Formula; Symmetry; Functional; Remark; Result
V₃Mo₃Ni₂; R32; DFT (LDA); -; net moment m per formula unit 0.00 Bohr magnetons
Be₂PH; I4̄2d; DFT-r2SCAN; -; net moment m per formula unit 0.00 Bohr magnetons
KTaO₂Cl₂; P4/mmm; DFT-r2SCAN; -; net magnetic moment 0.00 μB per formula unit
LaBiO₂; C2/m; r2SCAN+rVV10; -; total spin moment 0.00 μB per formula unit
Ba₂NiTeO₆; Fm3̄m; r2SCAN+U; -; total magnetic moment per formula unit 0.00 μB
CrGeO₂; R3̄m; DFT-PBEsol; other calculations of this phase find no net moment; total spin moment per formula unit 2.89 μB
PtSiSb₂; Pmn2₁; r2SCAN+rVV10; -; net moment 0.00 μB/formula unit
K₃Np₂ZrS₆; C2/m; r2SCAN+rVV10; -; total spin moment per formula unit 0.00 μB
Y₂Mg₃In; Fmmm; DFT-r2SCAN; -; magnetic moment 0.7 μB per formula unit
Fe₂Ni₇; P3̄1m; DFT-r2SCAN; -; net magnetisation 10.71 μB per formula unit
Sr₂GaSbO₆; R3̄; DFT-HSE06; -; net moment m per formula unit 0.00 Bohr magnetons
Rb₂Ti₃InBi₄; R3̄m; DFT-PBEsol; the magnetic order is undecided; magnetic moment 0.39 μB/formula unit
Mg₅Fe₃H₂₀; I4̄m2; DFT-r2SCAN; -; total spin moment 0.00 μB/formula unit
CrNb₂CN₂; P3̄m1; DFT-PBEsol; another spin order may be lower; magnetic moment per formula unit 2.40 μB
SbAsSe₄; P2₁; r2SCAN+rVV10; -; total spin moment 0.00 μB per formula unit
KI; Cmcm; DFT-r2SCAN; -; total spin moment per formula unit 0.00 μB
Ni₂V₈O₁₅; C2/c; r2SCAN+U; -; magnetic moment 10.0 μB per formula unit
Rb2GdLuO4; P2/m; DFT-HSE06; -; net magnetic moment 0.00 μB per formula unit
TiNiCo₂; P4/mmm; DFT (LDA); -; magnetic moment 1.16 μB/formula unit
SrNiSn₂; Cmcm; DFT-r2SCAN; -; magnetic moment 0.00 μB per formula unit
TaSbO₄; Pnna; DFT-HSE06; -; magnetic moment per formula unit 0.00 μB
HFeOSe; Pm; DFT-PBEsol; -; magnetic moment per formula unit 0.07 μB
FeSiO₃; C2/c; DFT-HSE06; -; magnetic moment 0.00 μB/formula unit
Gd2UHfO8; Pmm2; DFT-r2SCAN; -; magnetic moment 0.00 μB/formula unit